Fr3VCl6·4H2O (Immm, #71)
functional: r2SCAN with spin–orbit coupling
orbital moments (spins along a, V): -0.032 μB
orbital moments (spins along c, V): -0.032 μB